Compound	Symmetry	System	Method	(2+/1+) charge transition level above the VBM [eV]	(2+/1+) charge transition level below the CBM [eV]	(1+/0) charge transition level above the VBM [eV]	Donor ionization energy (1+/0) [eV]	(0/2-) charge transition level above the VBM [eV]	(0/2-) charge transition level below the CBM [eV]
CaAgSbTe3	P21/m	interstitial Te	r2SCAN+rVV10 with HSE06 band edges	0.52	0.70	0.55	0.67	0.88	0.34